Reported measurements

Sc0.756In0.244 (in 10 T field) by measurement -> Sommerfeld coefficient 10 mJ/(mol K²)